Simulation summary

* Y4BBr6 (Pbam): r²SCAN+rVV10 NN Y–B separation 2.54 angstrom, NN Y–Br separation 2.87 angstrom
* PdCd2Rb2Cl8 (C2/m): r²SCAN+rVV10 NN Pd–Cl separation 2.31 angstrom, NN Cd–Cl separation 2.45 angstrom, NN Rb–Cl separation 3.22 angstrom
* K2NiCO7P (P2_1/m): r²SCAN+U NN C–O separation 1.23 angstrom, NN P–O separation 1.54 angstrom, NN Ni–O separation 1.91 angstrom, NN K–O separation 2.54 angstrom
* Pt12ZrHf3 (P4/mmm): r2SCAN NN Hf–Pt separation 2.83 angstrom, distance between nearest platinum atoms 2.83 angstrom, NN Zr–Pt separation 2.84 angstrom
* Cu2InS3 (Cc): r2SCAN NN Cu–S separation 2.26 angstrom, NN In–S separation 2.46 angstrom
* C14H11Br2N (P2_1): r²SCAN+rVV10 NN C–H separation 1.08 angstrom, distance between nearest carbon atoms 1.38 angstrom, NN C–N separation 1.38 angstrom, NN C–Br separation 1.90 angstrom
* GaMoNbC (P6_3mc): r2SCAN NN Mo–C separation 2.12 angstrom, NN Nb–C separation 2.18 angstrom, NN Mo–Ga separation 2.74 angstrom
* CrCa2AsO6 (P2_1/m): r²SCAN+U NN As–O separation 1.81 angstrom, NN Cr–O separation 1.92 angstrom, NN Ca–O separation 2.31 angstrom